cubic SnIrMg [F-43m] was studied in DFT (PBEsol), where its volume of the unit cell (12 atoms) equals 240.6 Å³ and its volume per atom equals 20.05 Å³.
orthorhombic tin(IV) pyrophosphate (SnP2O7) [P212121] was studied in HSE06 hybrid DFT, where its volume of the unit cell equals 559.2 Å³ and its number of formula units Z equals 4.
Nd15Bi2O4(AsO4)15 [P1] was studied in r2SCAN meta-GGA, where its volume of the unit cell equals 1292 Å³ and its number of formula units Z equals 1.
monoclinic Zn4Ru2Y3 [C2/m] was studied in PET-OMat-S (machine-learned potential), where its volume of the unit cell equals 355.6 Å³, its number of formula units Z equals 2 and its volume per atom equals 19.76 Å³.
rhombohedral CrSc3O6 [R-3] was studied in PBE0, where its volume of the unit cell (hexagonal axes) equals 678.0 Å³, its number of formula units Z equals 6 and its volume per atom equals 11.30 Å³.
rhombohedral Hg3BeTeS3 [R3m] was studied in HSE06 hybrid DFT, where its volume of the unit cell (hexagonal axes, Z = 3) equals 592.4 Å³.
CsCl-type thallium bromide was studied in PET-MAD (a learned potential that was trained on r2SCAN), at its own relaxed structure and not DFT's, where its volume of the unit cell (2 atoms) equals 64.40 Å³.
trigonal GaSiSb [P-3m1] was studied in DFT-LDA, where its volume of the unit cell (6 atoms) equals 149.3 Å³.
Within SevenNet-0 (machine-learned potential), Zn2Sn2As3Sb [P1] is found to have a volume of the unit cell of 221.7 Å³ and a number of atoms in the cell of 8.
Within HSE06+D3, monoclinic C7H8S [P21] is found to have a volume of the unit cell (Z = 2) of 338.5 Å³.
rhombohedral indium monotelluride (InTe) [R-3m] was studied in r2SCAN+rVV10, where its volume of the unit cell (hexagonal axes) equals 431.0 Å³, its number of atoms in the cell equals 12 and its volume per atom equals 35.92 Å³.
Within SCAN+rVV10, tetragonal lithium gallate (LiGaO2) [I41/amd] (remark: doubtful: the cell isn't fully relaxed) is found to have a volume of the unit cell of 137.4 Å³ and a number of atoms in the cell of 16.
BaCu2O3 [Cmmm] was studied in vdW-DF3-opt2, where its volume of the unit cell equals 179.8 Å³, its number of atoms in the cell equals 12 and its volume per atom equals 14.98 Å³.
Within PET-OMat-S (machine-learned potential), tetragonal Sn2CdPbSb4 [I-4] is found to have a volume of the unit cell (16 atoms) of 627.2 Å³.
monoclinic vanadium antimonate (VSbO4) [C2] was studied in r2SCAN meta-GGA, where its volume of the unit cell equals 299.8 Å³ and its number of formula units Z equals 4.
Within r2SCAN meta-GGA, triclinic In9As8N [P1] is found to have a volume of the unit cell of 1441 Å³ and a number of atoms in the cell of 54.